Computed values

Within GFN1-xTB (tight binding), InP [No. 36] is found to have a cell volume of 213.6 Å³ and a number of formula units Z of 4.
Within r2SCAN meta-GGA, C3Hf2Nb2 [No. 12] is found to have a cell volume (Z = 2) of 188.0 Å³ and a volume per atom of 13.43 Å³.
Cu2La2O5 [No. 55] was studied in r2SCAN+U, where its cell volume equals 224.8 Å³ and its number of formula units Z equals 2.
Within r2SCANh, Al2CaO4 [No. 11] is found to have a cell volume of 143.5 Å³ and a number of formula units Z of 2.
Within DFT (PBEsol), Ir is found to have a cell volume (4 atoms) of 56.32 Å³.
B5N8Sc3 [No. 25] was studied in DFT-LDA, where its cell volume equals 147.5 Å³ and its number of atoms in the cell equals 16.
Within DFT-LDA, CSe2 [P63/mmc] is found to have a cell volume of 90.34 Å³ and a number of formula units Z of 2.
Co4NiPt [No. 25] was studied in SevenNet-0 (machine-learned potential), where its cell volume (Z = 1) equals 70.24 Å³.
Bi2S8Zn5 [No. 115] was studied in r2SCAN+rVV10, where its cell volume (Z = 1) equals 330.0 Å³.
Bi2Sb2Se3Te3 [No. 8] was studied in PBE+D3(BJ), where its cell volume equals 597.7 Å³ and its number of formula units Z equals 2.
LuRhSn [No. 62] was studied in r2SCAN meta-GGA, where its cell volume (Z = 4) equals 243.0 Å³ and its volume per atom equals 20.25 Å³.
Within r2SCAN meta-GGA, N2SY2Zn [No. 160] is found to have a cell volume (hexagonal axes) of 289.3 Å³ and a number of formula units Z of 3.